PBEsol predicts that Mg2CdZn3Te6 (magnesium cadmium zinc telluride) (P3m1) (remark: doubtful) has an average high-frequency dielectric constant of 7.638 and an isotropically averaged refractive index n(λ → ∞) of 2.764.